Calculated properties

* Ag2ZnF4 in I4/mmm, No. 139: BLYP mean atomic volume 15 Å³ per atom
* Li11TiBi5 in Cm, No. 8: HSE06 theoretical minimum direct band gap 0.72 eV, theoretical Eg^SOC 0.30 eV
* Mg2NiCu3 in R-3m, No. 166, (0001) surface, terminated by a half layer of Mg over Ni: r²SCAN work function Φ 3.8 eV
* Li2LaLuPd2Sn2 in P-4m2, No. 115: r²SCAN ΔEf -0.8 eV atom⁻¹
* AlB2-type ErSi2, (0001) surface, terminated by 2 Si over Er: r²SCAN work function Φ 4.4 eV
* WS2 monolayer/graphite interface: r2SCAN+rVV10 rigid work of separation 0.342 J m⁻², monolayer–substrate separation 3.39 angstrom, contact work function 4.32 eV, shift of the vacuum level caused by the 2D overlayer 0.230 eV
* HfTiIr2 in Cmcm, No. 63: r²SCAN ΔEf -0.9 eV atom⁻¹
* SrPtGe3 in I4mm, No. 107: MS2 (remark: doubtful: it includes the strain energy of another functional's geometry) ΔEf -0.7 eV atom⁻¹
* TiCrGe in I4/mmm, No. 139: r²SCAN ratio of absorption cross-section to particle volume for a small sphere suspended in water at wavelengths of 400 to 700 nm 15 μm²/μm³, ratio of absorption cross-section to particle volume for a small sphere suspended in water at wavelengths of 700 to 1350 nm 4.8 μm²/μm³
* RbHoO2 in R-3m, No. 166: r²SCAN Fröhlich α (electrons) 2.59, polaron binding energy for electrons 157 meV, electron polaron effective mass 1.0 m₀, effective LO phonon energy ħω_LO 59 meV
* Al2PSb in I-42d, (110) surface, 10.3 Å film: PET-OMat-S (machine-learned potential) surface formation energy 0.7 J m⁻²
* RbCaVCl6 in P312: PET-OMat-S (machine-learned potential) mean atomic volume 32 Å³ per atom